Computed values

formula, space group, theory, lowest optical phonon at the zone centre (negative if imaginary) [cm⁻¹]
tetragonal CuIn5S4Se4, "P-42m, no. 111", DFT (PBEsol), 42.42